| compound | space group | method | remark | result |
|---|---|---|---|---|
| Nb1 O4 Ti1 | I-4m2, #119 | GGA-PBEsol | - | net magnetic moment 0.55 μB per formula unit |
| Co6 Si1 V5 | Cmmm, #65 | BEEF-vdW | another spin order may be lower | magnetic moment per formula unit 10.41 μB |
| Al1 H6 Li1 Mg1 | P321, #150 | r²SCAN | - | total spin moment 0.00 μB per formula unit |
| Ga2 Sc1 | Imma, #74 | r²SCAN | - | net moment 0.00 μB/formula unit |
| Ca2 O4 V1 | Cmce, #64 | r²SCAN+U+rVV10 | - | magnetic moment 0.00 μB/formula unit |
| In23C40F37 | P1 | r²SCAN+rVV10 | - | net magnetic moment per f.u. 0.00 Bohr magnetons |
| Sn(OH)Br | P21/c | r²SCAN+rVV10 | - | magnetic moment 0.00 μB/formula unit |
| Sc2Ti2PN3 | P63/mmc | GGA-PBEsol | - | total magnetic moment 0.00 μB per formula unit |
| La1 Mo1 O5 | P21/c, #14 | r²SCAN | - | total magnetic moment 0.00 μB per formula unit |
| CsCl-type SmCd | - | r²SCAN | 4f moments left out | total magnetic moment 0.49 μB/formula unit |
| Ni2 Pt1 Ru3 | P3m1, #156 | LDA | another spin order may be lower | magnetic moment 0.93 μB per formula unit |
| Ag1 Mg1 Sb1 | I-4c2, #120 | r²SCAN+rVV10 | - | net moment 0.00 μB/formula unit |
| Au1 Ga1 Zr1 | F-43m, #216 | HSEsol | - | total spin moment per formula unit 0.00 μB |
| Fe3 Hf1 | R-3m, #166 | GGA-PBEsol | - | net magnetic moment 5.64 μB/formula unit |
| Ag4 Au1 Er1 | F-43m, #216 | GGA-PBEsol | not the ground state | net magnetic moment 2.51 μB/formula unit |
| Cs2 Cu2 S4 Sn1 | Fddd, #70 | r²SCAN | - | net moment per formula unit 0.00 μB |